NbAlSr2N4 [P4mm, tetragonal] by r²SCAN -> magnetic moment 0.00 μB/formula unit
FeCaSi2O6 hedenbergite by revPBE+D3 (remark: in its own antiferromagnetic order) -> magnetic moment 0.00 μB/formula unit
Ruddlesden–Popper Ru2Sr3O7 [I4/mmm, tetragonal] by r²SCAN -> magnetic moment 4.06 μB/formula unit
NbNCl [P21/m, monoclinic] by r²SCAN+rVV10 -> magnetic moment 0.00 μB/formula unit